r2SCAN gives InAuZr6 (Pm-3, no. 200) an occupation n_5p per In atom of 2.5 and a mean energy of the filled indium 5p states measured from the Fermi level of -2.22 eV. r²SCAN+rVV10 predicts that K4Y3PaS8 (R-3m) has an occupation n_3p per K atom of 6.0, a mean energy of the filled potassium 3p states measured from the Fermi level of -15.51 eV, an occupation n_4d per Y atom of 1.8, an occupation n_6d per Pa atom of 2.4, an occupation n_5f per Pa atom of 1.9 and a mean energy of the filled protactinium 5f states measured from the Fermi level of -1.56 eV. r2SCAN predicts that In2YbP2 (R-3m, no. 166) has an occupation n_5d per Yb atom of 1.7, an occupation n_4f per Yb atom of 13.8, a mean energy of the filled ytterbium 4f states measured from the Fermi level of -0.34 eV, an occupation n_5s per In atom of 1.0, a mean energy of the filled indium 5s states measured from the Fermi level of -6.83 eV and an occupation n_5p per In atom of 1.7. r2SCAN gives MnZrC (P-62m, no. 189) an occupation n_4d per Zr atom of 3.1, a mean energy of the filled zirconium 4d states measured from the Fermi level of -2.85 eV, an occupation n_3d per Mn atom of 5.7, a mean energy of the filled manganese 3d states measured from the Fermi level of -2.52 eV, an occupation n_2p per C atom of 3.5 and a mean energy of the filled carbon 2p states measured from the Fermi level of -3.72 eV. r2SCAN predicts that MgZn3S4 (I-42m) has an occupation n_3d per Zn atom of 10, a Zn 3d-band center vs. VBM (occupied states) of -5.88 eV, an occupation n_3p per S atom of 5.3 and a S 3p-band center vs. VBM (occupied states) of -2.22 eV. r²SCAN+rVV10 gives Ni2La2Te (P-6m2, no. 187) an occupation n_5d per La atom of 2.1, a mean energy of the filled lanthanum 5d states measured from the Fermi level of -2.56 eV, an occupation n_4f per La atom of 0.2, a mean energy of the filled lanthanum 4f states measured from the Fermi level of -1.96 eV, an occupation n_3d per Ni atom of 8.9 and a mean energy of the filled nickel 3d states measured from the Fermi level of -1.87 eV. r2SCAN predicts that KZn2(BO3)Cl2 (R32) has an occupation n_2p per O atom of 5.2, an O 2p-band center vs. VBM (occupied states) of -3.07 eV, an occupation n_3p per Cl atom of 5.7 and a Cl 3p-band center vs. VBM (occupied states) of -1.40 eV. r2SCAN predicts that InNi6Ti (P-6m2, no. 187) has an occupation n_5p per In atom of 2.7 and a mean energy of the filled indium 5p states measured from the Fermi level of -4.08 eV. r2SCAN gives In2AuPtCa (P4/nmm, no. 129) an occupation n_5p per In atom of 2.4 and a mean energy of the filled indium 5p states measured from the Fermi level of -3.11 eV. r2SCAN gives YPd4Si (Cmmm) an occupation n_4d per Y atom of 1.8, a mean energy of the filled yttrium 4d states measured from the Fermi level of -2.99 eV, an occupation n_4d per Pd atom of 9.3, a mean energy of the filled palladium 4d states measured from the Fermi level of -3.37 eV, an occupation n_3p per Si atom of 2.9 and a mean energy of the filled silicon 3p states measured from the Fermi level of -4.04 eV. r2SCAN gives Ga9Pt4Y11 (Cmmm, no. 65) an occupation n_4d per Y atom of 2.1, a mean energy of the filled yttrium 4d states measured from the Fermi level of -2.48 eV, an occupation n_5d per Pt atom of 8.9, a mean energy of the filled platinum 5d states measured from the Fermi level of -3.85 eV, an occupation n_4s per Ga atom of 1.2 and a mean energy of the filled gallium 4s states measured from the Fermi level of -6.37 eV. r2SCAN predicts that Sn3PtSr3 (C2/m, no. 12) has an occupation n_5d per Pt atom of 9.2, a mean energy of the filled platinum 5d states measured from the Fermi level of -3.03 eV, an occupation n_5s per Sn atom of 1.6, a mean energy of the filled tin 5s states measured from the Fermi level of -7.25 eV, an occupation n_5p per Sn atom of 3.4 and a mean energy of the filled tin 5p states measured from the Fermi level of -2.00 eV. r²SCAN+rVV10 predicts that KRb2AsBr6 (Fm-3m, no. 225) has an occupation n_4p per As atom of 2.4, an occupation n_4p per Br atom of 5.5 and a Br 4p-band center vs. VBM (occupied states) of -1.45 eV. r²SCAN+rVV10 gives Ca2P (I4/mmm, no. 139) an occupation n_3p per P atom of 5.0 and a mean energy of the filled phosphorus 3p states measured from the Fermi level of -2.79 eV. r²SCAN+rVV10 gives C16H12BrMnN2O3S (P-1, no. 2) an occupation n_2p per C atom of 2.6, a C 2p-band center vs. VBM (occupied states) of -5.51 eV, an occupation n_2p per O atom of 4.4, an O 2p-band center vs. VBM (occupied states) of -6.52 eV, an occupation n_3p per S atom of 3.9 and a S 3p-band center vs. VBM (occupied states) of -2.94 eV. r²SCAN+rVV10 gives SnBaTe2 (P4/mmm, no. 123) an occupation n_5p per Ba atom of 6.0, a Ba 5p-band center vs. VBM (occupied states) of -12.81 eV, an occupation n_5s per Sn atom of 1.9, a Sn 5s-band center vs. VBM (occupied states) of -6.14 eV, an occupation n_5p per Sn atom of 1.8 and an occupation n_5s per Te atom of 1.8.